Simulation summary

Task: estimate the r²SCAN+U result for Cr2VO5 [I41/amd, no. 141].
Answer: local magnetic moment on Cr 2.51 Bohr magnetons and local magnetic moment on V 0.78 Bohr magnetons

Q: What does r²SCAN+rVV10 give for K2EuCuCl6 [I4/mmm, no. 139]?
A: The local magnetic moment on Eu is 6.45 Bohr magnetons and the local magnetic moment on Cu is -0.37 Bohr magnetons.

Task: estimate the r2SCAN result for Co2Ni5Pd2 [C2/m, no. 12].
Answer: local magnetic moment on Co 2.03 Bohr magnetons and local magnetic moment on Pd 0.25 Bohr magnetons

Q: What does r2SCAN give for ScZr2Co3 [P-3m1]?
A: The local magnetic moment on Sc is -0.27 Bohr magnetons.

Task: estimate the r²SCAN+U result for Li4Mn3Cr(PO4)4 [Pm].
Answer: local magnetic moment on Cr -3.16 Bohr magnetons

Q: What does r²SCAN+U give for perovskite YbCoO3?
A: The local magnetic moment on Yb is 0.94 Bohr magnetons.

Task: estimate the r2SCAN result for Na2PuS3 [C2/m, no. 12].
Answer: local magnetic moment on Pu 4.03 Bohr magnetons

Task: estimate the r²SCAN+rVV10 result for KAm2Br6 [P-31m].
Answer: local magnetic moment on Am 6.24 Bohr magnetons

Task: estimate the r²SCAN+rVV10 result for C16H22N8NiO10 [P-1, no. 2].
Answer: local magnetic moment on Ni 1.68 Bohr magnetons

Q: What does r2SCAN give for MnIn2PuO8 [Cmmm, no. 65]?
A: The local magnetic moment on Mn is 2.48 Bohr magnetons and the local magnetic moment on Pu is 2.18 Bohr magnetons.

Task: estimate the r²SCAN+rVV10 result for C6H8CuN6O8 [P21/c, no. 14].
Answer: local magnetic moment on Cu 0.70 Bohr magnetons

Task: estimate the r²SCAN+U+rVV10 result for K2NiCl5 [I4mm].
Answer: local magnetic moment on Ni 1.15 Bohr magnetons

Q: What does r2SCAN give for SrEuCu2Se2F2 [P4mm]?
A: The local magnetic moment on Eu is 6.74 Bohr magnetons.

Task: estimate the r²SCAN+rVV10 result for Cs4La3PuS8 [R-3m].
Answer: local magnetic moment on Pu 4.76 Bohr magnetons

Task: estimate the r²SCAN+rVV10 result for Sr2CuCl6 [P21/c].
Answer: local magnetic moment on Cu 0.58 Bohr magnetons

Task: estimate the r²SCAN+U result for KZrVF7 [Pnna, no. 52].
Answer: local magnetic moment on V 2.28 Bohr magnetons

Task: estimate the r²SCAN+U+rVV10 result for Na5CrCl8 [Cmmm].
Answer: local magnetic moment on Cr 2.76 Bohr magnetons

Q: What does r²SCAN+rVV10 give for Gd4Sb3 [I-43d]?
A: The local magnetic moment on Gd is 7.37 Bohr magnetons and the local magnetic moment on Sb is -0.13 Bohr magnetons.

Task: estimate the r²SCAN+U+rVV10 result for Fe(NO3)3·5H2O [P-1].
Answer: local magnetic moment on Fe 4.09 Bohr magnetons

Q: What does r2SCAN give for FeNiB [Pnma, no. 62]?
A: The local magnetic moment on Fe is 2.64 Bohr magnetons, the local magnetic moment on Ni is 0.34 Bohr magnetons and the local magnetic moment on B is -0.10 Bohr magnetons.

Q: What does r²SCAN+U give for ZnIn2VO6 [P1]?
A: The local magnetic moment on V is 0.76 Bohr magnetons.

Q: What does r2SCAN give for MnSbS2 [R-3m]?
A: The local magnetic moment on Mn is 3.77 Bohr magnetons, the local magnetic moment on Sb is 0.04 Bohr magnetons and the local magnetic moment on S is -0.05 Bohr magnetons.

Q: What does r2SCAN give for hcp Lu?
A: The local magnetic moment on Lu is 0.32 Bohr magnetons.

Q: What does r2SCAN give for Li6CuB4O10 [P1, no. 1]?
A: The local magnetic moment on Cu is 0.68 Bohr magnetons.

Q: What does r2SCAN give for Fe3Al [R-3m, no. 166]?
A: The local magnetic moment on Fe is 2.71 Bohr magnetons and the local magnetic moment on Al is -0.11 Bohr magnetons.
As measured, Fe3Al (Fm-3m) has an ordered moment of 2.14 μB (for Fe, Fe I site).

Task: estimate the r2SCAN result for Rb3GdF6 [C2/m, no. 12].
Answer: local magnetic moment on Gd 6.84 Bohr magnetons

Task: estimate the r²SCAN+U result for CsPuMo2O8 [P-3m1, no. 164].
Answer: local magnetic moment on Pu 4.37 Bohr magnetons

Q: What does r2SCAN give for LaRh2Cu4 [I4/mmm, no. 139]?
A: The local magnetic moment on Rh is 0.60 Bohr magnetons.

Q: What does r2SCAN give for Tl2Cu(SO4)2·6H2O [P21/c, no. 14]?
A: The local magnetic moment on Cu is 0.75 Bohr magnetons.

Q: What does r2SCAN give for Rb3GdSi2O7 [P63/mmc, no. 194]?
A: The local magnetic moment on Gd is 6.87 Bohr magnetons.

Q: What does r²SCAN+rVV10 give for Rb3CePu3S8 [R-3m, no. 166]?
A: The local magnetic moment on Ce is 0.68 Bohr magnetons and the local magnetic moment on Pu is 4.59 Bohr magnetons.

Q: What does r²SCAN+U give for CuCrTaO6 [P42nm, no. 102]?
A: The local magnetic moment on Cu is 0.97 Bohr magnetons and the local magnetic moment on Cr is -1.65 Bohr magnetons.